First-principles data

formula	space group	case	functional	result
InGa₄P₃Sb₂	Imm2	+1.6% strain along the [001] axis, no transverse cell relaxation	PBEsol0	calculated smallest valence-to-conduction band gap at the same k-point 1.229 eV
LuRu₂Sn	Fm3̄m	-	r2SCAN	cell volume per atom 17.1 A^3/atom
WMo₂MnB₄	Amm2	-	r2SCAN	absorptive part ε_2 of the interband dielectric function averaged from 800 to 2500 nm 42
CsRbK2Cl4	P2/m	-	DD-RSH-CAM	calculated smallest valence-to-conduction band gap at the same k-point 8.581 eV; median photon energy of the optical transitions 14.51 eV